DFT results

* TbAgPb in P63mc, electrons: r2SCAN with spin–orbit coupling (remark: The undoped crystal's own electrons and holes change the coefficient by 10 μV/K or more up to 10²¹ per cm³ at 300 K, up to 10²¹ at 600 K and up to 10²¹ at 900 K, and the second set's often at heavier doping and lower temperature too. Those values hang on the overlap, and on giving electrons and holes the same relaxation time. r2SCAN can close a real gap. In the DFT code and without spin-orbit coupling, HSE06 gives these bands no gap) maximum power factor divided by relaxation time at 300 K 2.1 ×10¹⁰ W/(m K² s), maximum power factor divided by relaxation time at 600 K 8.2 ×10¹⁰ W/(m K² s), maximum power factor divided by relaxation time at 900 K 15 ×10¹⁰ W/(m K² s)
* Cr2GeSiY in I4mm, No. 107: HSE12s (remark: not the ground state; doubtful) minimum optical phonon frequency ω_min at the Γ point (imaginary modes negative) 139.7 cm-1
* Ga2Ir3Mg2 in R-3m, No. 166: DFT-r2SCAN plasma energy ħω_p 4.62 eV, rms Fermi velocity ⟨v_F²⟩^(1/2) 5.65 ×10⁵ m/s, λ × ρ_0 14.4 ×10⁻¹⁶ Ω m², smallest principal plasma frequency 3.81 eV, maximum Drude plasma frequency 4.98 eV, ρλ product along the best axis 12.9 ×10⁻¹⁶ Ω m²
* Bi5O12Os2 in C2/m, No. 12: DFT-r2SCAN O 2p orbital occupancy per atom 4.9, O 2p-band center vs. VBM (occupied states) -4.58 eV
* BiY5Zn2 in I4/mcm, No. 140: DFT-r2SCAN Bi 6p orbital occupancy per atom 3.8, DOS-weighted average of E − E_F over occupied Bi 6p states -3.08 eV
* amorphous hafnium oxide/largely disordered Sr3Ir interface: DFT-r2SCAN (remark: a learned potential made the glass; this method failed its lab check) gate electrode EWF 3.446 eV
* ScMnSi2 in Pbam: DFT-r2SCAN K_0 106 GPa
* Bi2O2Te in I4/mmm, No. 139: r2SCAN shifted to the HSE06 gap refractive index perpendicular to the c axis at 589 nm 4.70, index of refraction along c at a wavelength of 589 nm 3.88
* Y3AsTe2 in P-3m1, +0.75% biaxial strain in the (0001) plane: DFT-PBEsol minimum optical phonon frequency ω_min at the Γ point (imaginary modes negative) 85.23 cm-1
* B4CeRh4 in P42/nmc, No. 137: DFT-r2SCAN shortest B–B bond length 1.80 Å, d_NN(Rh–B) 2.22 Å, d_NN(Ce–Rh) 2.97 Å
* FeS in P4/nmm, No. 129: rVV10 DOS within ~0.2 eV of E_F 0.550 states/eV per atom, mean magnitude of the group velocity on the Fermi surface 2.972 10⁵ m/s
* MgNi2Sn2(1 0 0) in Pmmn, No. 59, terminated by MgNi2Sn2 over MgNi2Sn2: DFT-r2SCAN E_surf 1.1 J m⁻²